- tetragonal AlAsHf₄ (I422): r2SCAN small-sphere absorption in water over the 400–700 nm range 14 μm²/μm³, small-sphere absorption in water over the 700–1350 nm range 5.3 μm²/μm³
- orthorhombic Al₃Co₆Ni₂Rh (Fmmm), neutral aluminum-on-cobalt antisite (next to 4 Al, 4 Co and 4 Ni), relative to the pure elements, supercell of 36 atoms: BEEF-vdW (remark: doubtful: it includes the strain energy of another functional's geometry) formation energy E_f -0.71 eV
- agmantinite (Ag₂MnS₄Sn): r2SCAN conduction-band effective mass 0.27 m_0
- orthorhombic Ba₂O₁₀Ta₂Te (Pbca): r2SCAN occupation n_5p per Ba atom 5.9, normalized first moment of the occupied Ba 5p projected density of states about the VBM -10.02 eV, occupation n_5d per Ta atom 2.4, normalized first moment of the occupied Ta 5d projected density of states about the VBM -3.05 eV, occupation n_5s per Te atom 0.7, normalized first moment of the occupied Te 5s projected density of states about the VBM -8.92 eV
- HfTa2Fe3 (P4/mmm): r2SCAN magnitude of the Ta quadrupole coupling constant 613 MHz, highest nuclear quadrupole resonance frequency of tantalum 131 MHz
- orthorhombic F₇SbZn (Imma), hole-type charge carriers: r²SCAN + SOC (S²σ/τ)_max at T = 300 K 8.6 ×10¹⁰ W/(m K² s), (S²σ/τ)_max at T = 600 K 18 ×10¹⁰ W/(m K² s), (S²σ/τ)_max at T = 900 K 24 ×10¹⁰ W/(m K² s)
- rhombohedral B₂H₈RbTl (R3̄m): r²SCAN shifted to the HSE06 gap RI at 589 nm (polarization ⊥ c) 1.73, n (E ∥ c, λ = 589 nm) 1.72
- tetragonal Ba₂Ga₃Pd₄Zn (P4̄m2): r2SCAN compression modulus 75 GPa
- trigonal GeHgTe (P3m1): HSE06 + SOC intrinsic electron or hole concentration at 300 K 1.4e+21 cm⁻³, intrinsic electron or hole concentration at 600 K 1.4e+21 cm⁻³, intrinsic electron or hole concentration at 900 K 1.5e+21 cm⁻³
- tetragonal As₂Ba₂Mn₃O₂(100) slab (I4/mmm), 3.9-Å-thick slab: HSE06 (remark: not the ground state) mean density of states in a window of roughly ±0.2 eV centred on EF 0.177 states/eV per atom, near-EF spin polarization -43.09 %, largest single-site spin moment (m_max) 4.116 μB
- MgPd2Au2 (C2/m): r2SCAN volume per atom 16.2 Å3/atom
- tetragonal molybdenum digermanide: PBEsol+DMFT maximum dynamically screened moment of a d shell in the paramagnetic state 0.000 μB, largest unscreened (instantaneous) d-shell local moment 1.712 μB, QP mass enhancement 1.071
- triclinic F₂O₃Te₂ (P1̄): r²SCAN+rVV10 and r²SCAN Fröhlich polaron constant α of conduction electrons 2.82, e⁻ polaron binding energy 156 meV, conduction-band polaron mass 1.6 m_0, average energy of the polar longitudinal-optic modes 53 meV
- trigonal AlAsGaSb (P3m1): LDA ΔEf -0.20 eV per atom
- In2Ga3P3As2 (R3m), +1.5% biaxial strain in the (11-20) plane: PBEsol (remark: without LO-TO splitting) highest Γ-point phonon frequency 349 cm-1
- KIF2 (P63/mmc), -1.5% biaxial strain in the (10-10) plane: HSE06 lowest Γ-point phonon frequency excluding acoustic modes (imaginary reported as negative) -26.95 cm-1